Within r2SCAN+rVV10, tetragonal ZnNaAs (P4/nmm) is found to have a density of 4.55 g/cm³, an energy above competing phases of -105 meV/atom and a cohesive energy of 2.49 eV/atom.
tetragonal PtB2S4 (I4/m) was studied in r2SCAN meta-GGA, where its formation energy equals -0.48 eV/atom.
Within DFT-LDA, cubic magnesium plumbide (Mg2Pb) (Fm-3m) is found to have a density of states within about 0.4 eV of the Fermi level of 0.113 states/eV per atom.
rhombohedral antimony sulfide (Sb2S3) (R-3m) was studied in r2SCAN+rVV10, where its density equals 4.63 g/cm³, its energy above competing phases equals 76 meV/atom and its cohesive energy equals 3.21 eV/atom. In experiments on Sb2S3 (Pnma), the cohesive energy is 3.12 eV per atom (heats of formation). In experiments on Sb2S3 (stibnite, Pnma), the density is 4.63 g/cm³ (specific gravity of mineral).
Tl2MgZnF6 (P4/mmm) was studied in r2SCAN meta-GGA, where its computed band gap equals 4.25 eV.
orthorhombic strontium selenogallate (SrGa2Se4) (Ama2) was studied in HSE06 hybrid DFT, where its computed least direct gap equals 3.20 eV.
trigonal PtSeS (P3m1) was studied in r2SCAN+D4, where its density equals 8.43 g/cm³ and its energy above competing phases equals 11 meV/atom.
Within r2SCAN meta-GGA, tetragonal FeLa2Sb4 (P-4m2) is found to have a density of 6.81 g/cm³, an energy above competing phases of 62 meV/atom, a cohesive energy of 4.07 eV/atom and a states at Fermi level of 0.56 per eV per atom.
Within r2SCAN meta-GGA, rhombohedral GaSr2AsO6 (R-3) is found to have a density of 6.19 g/cm³, an energy above competing phases of 130 meV/atom and a cohesive energy of 5.00 eV/atom.
Within r2SCAN+rVV10, Li3CrF6 (P21/c) (remark: the magnetic order is undecided) is found to have a largest atomic moment of 2.38 μB, a magnetisation of 0.37 T and a lead of parallel spins over the best other order of 0.0 meV per magnetic atom.
hexagonal Be2Eu2AsP (P-6m2) was studied in r2SCAN meta-GGA, where its density equals 6.36 g/cm³, its energy above competing phases equals 52 meV/atom, its cohesive energy equals 3.96 eV/atom and its states at Fermi level equals 0.54 per eV per atom.
Within PET-MAD-S 1.6 (machine-learned potential), rhombohedral cadmium germanium nitride (CdGeN2) (R-3m) (remark: without LO-TO splitting) is found to have a highest zone-center phonon of 640 cm-1.